Simulation summary

Formula, Symmetry, Functional, Result
Fe5CoRh2, I4/mmm, DFT-r2SCAN, logarithmic derivative of the magnetic moment with respect to volume 0.32; bulk modulus 206 GPa
ordered YZnGe0.5Si0.5, Pmmn, DFT-r2SCAN, "ħω_p (intraband, unscreened) 4.20 eV; minimum principal-axis bare plasma energy ħω_p,min 3.66 eV; lowest-energy plasmon 14.80 eV; total solar absorptance of an opaque surface 53 %; luminous transmittance of a 10 nm thick film 24 %; hyperbolic window width 0.00 eV"
Rb4HgCl6, R-3c, r2SCAN+rVV10, n(Rb 4p) per atom summed over filled states 6.0; barycentre of the filled part of the Rb 4p band referenced to the valence band edge E_v -8.75 eV; n(Hg 5d) per atom summed over filled states 10; barycentre of the filled part of the Hg 5d band referenced to the valence band edge E_v -4.96 eV; n(Cl 3p) per atom summed over filled states 5.7; barycentre of the filled part of the Cl 3p band referenced to the valence band edge E_v -1.15 eV
SrAgP, I41md, DFT-r2SCAN, computed minimum direct band gap 0.51 eV
ScPSe2S2, P-1, r2SCAN + SOC, intrinsic Seebeck coefficient along the direction of highest electrical conductivity at 900 K -180 μV K⁻¹; intrinsic Seebeck coefficient along the second most conductive axis at 900 K -710 μV K⁻¹; intrinsic Seebeck coefficient along the least conductive principal axis at 900 K 593 μV K⁻¹
BP(110) (zinc blende structure) covered by Be(0001), -, r2SCAN+rVV10 with HSE06 band edges, n-type barrier height 0.97 eV
Rb4Na2BiSb, P-6m2, r2SCAN+rVV10, energy separation ΔE to the next valence band 0.00 eV
Ibam SiS2(010) on Fm-3m KH(100), -, r2SCAN+rVV10 with HSE06 band edges, valence band offset (SiS2 relative to KH) -2.27 eV; conduction band offset (SiS2 relative to KH) -2.90 eV